When ZrSe2 (P-3m1) (temperature: 600, bands: hse06, carriers: electrons, doping: 19) is calculated with AMSET without the carriers' screening of phonons (r2SCAN's bands fitted to HSE06's, with spin-orbit coupling), the electron mobility at 600 K (AMSET) is 17 cm² V⁻¹ s⁻¹, the μ_e (AMSET, 600 K, second-best axis) is 22 cm² V⁻¹ s⁻¹, the fraction of electron scattering due to polar phonons in the pure crystal at 600 K is 96 %, the 1/τ_POP (electrons, pure crystal, 600 K) is 197.8 per ps, the electron mobility at n = 10¹⁹ cm⁻³ and 600 K (AMSET) is 16 cm² V⁻¹ s⁻¹ and the n-type electrical conductivity from AMSET at a carrier density of 10¹⁹ cm⁻³ and T = 600 K is 26 S/cm.